First-principles data

r2SCAN+rVV10 gives a B2 LiTl (110)/cubic La₂Hf₂O₇ (110) stack (remark: this method failed a lab check: work of separation) a work of separation of 0.75 J/m².

r2SCAN+rVV10 gives a tetragonal Sn (100)/orthorhombic BaSiN₂ (010) stack (remark: this method failed a lab check: work of separation) a work of separation of 0.58 J/m².

r2SCAN+rVV10 predicts that a tetragonal TaAs (001)/tetragonal YSi₂ (001) stack has a work of separation of 1.42 J/m², a shortest distance across of 2.47 Å and a contact potential of 0.00349 eV.

r2SCAN+rVV10 predicts that Cmcm Fe3Al2Si4(010) on I4/mcm CuAl2(211) has a work of separation of 2.86 J/m², a shortest distance across of 2.39 Å and a contact potential of -0.263 eV.

r2SCAN+rVV10 gives AgMg (110) on sinoite-type Si₂N₂O (110) (remark: this method failed its lab check) a work of separation of 1.94 J/m², a work of adhesion (at most twice the metal's surface energy) of 1.94 J/m² and a contact angle of 39 degrees.

r2SCAN+rVV10 gives an orthorhombic TiSi (001)/orthorhombic RbO (011) stack (remark: this method failed a lab check: work of separation) a work of separation of 0.81 J/m².

r2SCAN+rVV10 gives F-43m BeSe(110) on P-3m1 Rb2PtC2(10-10) a work of separation of 0.215 J/m², a shortest distance across of 3.50 Å and an interface dipole of 1.15 eV.

r2SCAN+rVV10 gives Ir (111) on rutile-type SnO₂ (110) (remark: this method failed a lab check: a work of adhesion's change between two substrates) a work of separation of 1.77 J/m², a work of adhesion (at most twice the metal's surface energy) of 1.77 J/m² and a contact angle of 113 degrees.

r2SCAN+rVV10 predicts that a tetragonal YSi₂ (101)/orthorhombic NiSi (111) stack, lattice match 4 has a work of separation of 2.62 J/m², a shortest distance across of 2.26 Å and a contact potential of -0.949 eV.

r2SCAN+rVV10 gives an orthorhombic Gd₃NbO₇ (010)/cubic Si (100) stack a work of separation of 1.21 J/m², a shortest distance across of 1.67 Å and an interface dipole of -1.27 eV.

r2SCAN+rVV10 gives Ir (001) on HfO₂ (111) (baddeleyite type) (remark: this method failed a lab check: a work of adhesion's change between two substrates) a work of separation of 1.60 J/m², a work of adhesion (at most twice the metal's surface energy) of 1.60 J/m² and a contact angle of 123 degrees.

r2SCAN+rVV10 gives CuZn(110) on V-ended V3Si(001) (A15 structure) a work of separation of 3.29 J/m², a work of adhesion (at most twice the metal's surface energy) of 3.23 J/m², a contact angle of 0 degrees and a spacing of 1.31 Å.

r2SCAN+rVV10 gives P63/mmc La(0001) on P-3m1 SiTe2(0001) a work of separation of 2.42 J/m², a shortest distance across of 3.21 Å and a contact potential of -1.71 eV.

r2SCAN+rVV10 gives a face-centered cubic Au (100)/rhombohedral Ba₂PCl (101̄4) stack (remark: this method failed a lab check: work of separation) a work of separation of 1.37 J/m².

r2SCAN+rVV10 predicts that an α-GaF₃ (101̄1)/rhombohedral Ga₂O₃ (101̄1) stack, lattice match 3 has a work of separation of 1.51 J/m², a shortest distance across of 1.88 Å and an interface dipole of 1.06 eV.

r2SCAN+rVV10 predicts that a trigonal Si₃N₄ (101̄0)/double perovskite Ca₃WO₆ (010) stack has a work of separation of 3.40 J/m², a shortest distance across of 1.63 Å and an interface dipole of 3.38 eV.